Calculated properties

Rb₆OTe₂ (No. 164) was studied in r2SCAN, where its cell volume per atom equals 37.4 Å³ per atom.
Within r2SCAN, the lithium niobium oxide Li₇NbO₆ (No. 146) (remark: signs depend on the cell's orientation) is found to have a second-order non-linear optical coefficient d22 of -1.37 pm/V, a second-order non-linear optical coefficient d31 of 0.10 pm/V, a second-order non-linear optical coefficient d33 of -0.07 pm/V and a second-order non-linear optical coefficient d11 of -0.04 pm/V.
Rh₄SiAs₃ (No. 6) was studied in r2SCAN, where its Rh 4d electron count per atom (filled states) equals 8.2, its band center ε_4d − E_F of occupied Rh states equals -3.36 eV, its Si 3p electron count per atom (filled states) equals 2.6, its band center ε_3p − E_F of occupied Si states equals -4.35 eV, its As 4s electron count per atom (filled states) equals 1.6 and its band center ε_4s − E_F of occupied As states equals -12.27 eV.
KAgS₂O₈ (No. 2) was studied in r2SCAN, where its O 2p electron count per atom (filled states) equals 4.8 and its mean energy of the filled oxygen 2p states measured from the valence band edge equals -2.86 eV.
the titanium niobium phosphide TiNb₂P (No. 63) was studied in r2SCAN, where its maximum ρλ over the transport axes equals 16.9 ×10⁻¹⁶ Ω m².
Within r2SCAN+rVV10 with HSE06 band edges, monolayer SnO stacked on monolayer MoₓW₁₋ₓTe₂ (x = 0.5) (remark: this method failed a lab check: barrier for holes) is found to have a hole barrier from Mo₀.₅W₀.₅Te₂ into SnO of 1.21 eV.
Neutral H at an interstitial site (Hᵢ) in ThCs₂Br₅I (No. 107) (supercell size: 36 atoms, reference: pure elements) was studied in r2SCAN+D3(BJ)-ATM (remark: doubtful: it includes the strain energy of another functional's geometry), where its E_f equals 2.24 eV.
intermetallic Fe₄Ni₅ (No. 12) was studied in r2SCAN, where its modulus of elasticity in shear equals 74 GPa and its Young's modulus equals 197 GPa.
Cs₃NpO₄(OH)₂·3H₂O (No. 15) was studied in r2SCAN, where its Cs-projected mean phonon frequency equals 61 cm-1, its Np-projected mean phonon frequency equals 156 cm-1, its O-projected mean phonon frequency equals 350 cm-1 and its H-projected mean phonon frequency equals 1664 cm-1.
the francium lutetium silver bromide Fr₂LuAgBr₆ (No. 225) was studied in PET-MAD-S 1.6 (machine-learned potential), where its lowest zone-center optical phonon frequency (negative if imaginary) equals 18.62 cm-1.
a-HfAlSiOx (Hf:Al:Si = 74:17:9) was studied in r2SCAN+rVV10 (remark: a learned potential made the glass; this method failed its lab check; its conductivities tend to be low), where its AF thermal conductivity at 100 K equals 0.373 W m⁻¹ K⁻¹, its AF thermal conductivity at 150 K equals 0.530 W m⁻¹ K⁻¹, its AF thermal conductivity at 200 K equals 0.653 W m⁻¹ K⁻¹, its AF thermal conductivity at 250 K equals 0.746 W m⁻¹ K⁻¹, its AF thermal conductivity at 400 K equals 0.899 W m⁻¹ K⁻¹ and its AF thermal conductivity at 500 K equals 0.948 W m⁻¹ K⁻¹.
Within r2SCAN, the magnesium aluminum germanide MgAlGe (No. 62) is found to have a wavelength at the reflectance minimum of 610 nm and a reflectivity at the dip wavelength of 56 %.
intermetallic Ca₈AgSn₂ (No. 12) was studied in r2SCAN, where its plasma frequency equals 2.23 eV, its rms band velocity at the Fermi level equals 3.57 ×10⁵ m/s, its electrical resistivity times electron MFP equals 36.8 ×10⁻¹⁶ Ω m², its lowest plasma frequency ω_p equals 1.81 eV, its plasma frequency along the direction where it is highest equals 2.75 eV and its ρλ product along the best axis equals 24.3 ×10⁻¹⁶ Ω m².
the rubidium thallium silver chloride RbTlAg₂Cl₄ (No. 23) was studied in r2SCAN + spin-orbit coupling, where its spin splitting ΔE_VB equals 0.00 meV and its conduction-band spin splitting Δ_c equals 0.00 meV.
intermetallic ScMgRh₂ (No. 225) was studied in r2SCAN, where its ε_2 at 3 eV excluding the intraband (Drude) term equals 7.6 and its ε_2 at 5 eV excluding the intraband (Drude) term equals 10.
PbNa₂GeSe₄ (No. 8) was studied in r2SCAN, where its cell volume per atom equals 25.5 Å³ per atom.
Within PBEsol, the yttrium scandium gallium nitride YSc₂GaN₄ (No. 25) is found to have a lowest zone-center optical phonon frequency (negative if imaginary) of 114.1 cm-1, an average ε_∞ of 6.741 and a directionally averaged long-wavelength refractive index of 2.596.
Within r2SCAN, the (210) surface of NbRhSi (Pnma) is found to have a γ_surf of 2.42 J m⁻².
Within HSE06, the gallium aluminum fluoride GaAlF₆ (No. 155) is found to have a calculated band-gap energy of 8.67 eV.
Within r2SCAN + spin-orbit coupling, p-type carriers in GaInAg₂Te₂Se₂ (No. 5) (remark: The undoped crystal's own electrons and holes change the coefficient by 10 μV/K or more up to 10¹⁸ per cm³ at 600 K and up to 10¹⁹ at 900 K, and the second set's often at heavier doping and lower temperature too. Those values, of which some even have their sign reversed, hang on the gap, and on giving electrons and holes the same relaxation time. r2SCAN usually makes a gap too narrow. HSE06 gives these bands a gap of 0.99 eV) is found to have a peak thermoelectric power factor per relaxation time at room temperature of 6.4 ×10¹⁰ W/(m K² s), a peak thermoelectric power factor per relaxation time at 600 K of 19 ×10¹⁰ W/(m K² s) and a peak thermoelectric power factor per relaxation time at 900 K of 32 ×10¹⁰ W/(m K² s).
intermetallic SrRh₂Sn₂ (No. 129) was studied in r2SCAN+D3(BJ), where its near-Fermi-level density of states (DOS, window half-width ≈ 0.4 eV) equals 0.536 states/eV per atom.
Within r2SCAN+D3(BJ)-ATM, TiSi₃C₄ (No. 8) (remark: doubtful) is found to have a m_e* of 0.71 m_e.
Rh4CuZn5 (P4/m) was studied in r2SCAN, where its enthalpy of formation equals -0.42 eV/atom.
The (0001) surface plane of intermetallic CoPt₂Al₄ (No. 166) (film 6.8 angstroms in thickness) was studied in PBEsol+DMFT, where its largest local d moment surviving at long times in the paramagnet equals 0.078 μ_B, its largest instantaneous d-shell magnetic moment equals 1.363 μ_B and its QP mass enhancement equals 1.127.
Within r2SCAN, intermetallic Hf₃Co₄Zn (No. 166) is found to have a Hf-projected spin moment magnitude from a calculation with spin-orbit coupling of 0.21 μ_B and a spin contribution to the total magnetic moment with SOC of 2.15 μB per formula unit.
Within r2SCAN, Rh2Cd3In (Fmmm) is found to have a cell volume per atom of 20.8 Å³ per atom.
Within SevenNet-l3i5 (machine-learned potential), the silver copper lead telluride Ag₂CuPbTe₄ (No. 121) is found to have a lowest zone-center optical phonon frequency (negative if imaginary) of 25.22 cm-1.
Al₂La₆SiS₁₄ (No. 143) was studied in r2SCAN (remark: signs depend on the cell's orientation), where its second-order non-linear optical coefficient d11 equals 2.31 pm/V, its second-order non-linear optical coefficient d33 equals -1.34 pm/V, its second-order non-linear optical coefficient d31 equals 1.27 pm/V and its second-order non-linear optical coefficient d22 equals 1.19 pm/V.
Within r2SCAN+rVV10, KTmCdBr6 (P-31c) is found to have a m_e* of 0.81 m_e.
Hf4Co2Bi5 (P2/m) was studied in r2SCAN+rVV10, where its Co-projected spin moment magnitude from a calculation with spin-orbit coupling equals 0.67 μ_B.
Within r2SCAN, α-HoSF is found to have a zz component of the S electric-field-gradient tensor in its principal axis system of -2.66 ×10²¹ V/m², a (V_xx − V_yy)/V_zz at the S site of 0.00, a magnitude of the S quadrupole coupling constant of 4.46 MHz, a highest pure quadrupole resonance frequency of sulfur of 2.23 MHz, a zz component of the F electric-field-gradient tensor in its principal axis system of 1.49 ×10²¹ V/m² and a (V_xx − V_yy)/V_zz at the F site of 0.00.
intermetallic ScPtNi₂ (No. 123) (at a pressure of 10 GPa) was studied in HSE06, where its near-Fermi-level density of states (DOS, window half-width ≈ 0.2 eV) equals 0.206 states/eV per atom, its degree of spin polarisation around E_F equals -54.02 % and its maximum local spin moment equals 0.521 μ_B.